First-principles data

Q: What does DFT (LDA) give for Sn6Te4S5 [P1] (remark: doubtful: it includes the strain energy of another functional's geometry)?
A: The mixing enthalpy with respect to R-3m Sn2Te3 and R-3m Sn2S3 is 31.38 meV atom⁻¹.